Calculated properties

## Ba3Pd7Au2 [R-3m]
r2SCAN meta-GGA results
energy above hull: 0.0 meV/atom
cohesive energy: 4.07 eV/atom
states at Fermi level: 0.22 per eV per atom
unenhanced Sommerfeld coefficient: 6.2 mJ/(mol K²)
density: 10.24 g/cm³
formation energy with spin-orbit coupling: -0.595 eV/atom

## Zr₈Co₂IrPt intermetallic [No. 89], 1 + 1 superlattice
PBEsol+DMFT results
electronic heat capacity coefficient γ: 38.05 mJ/(mol K²)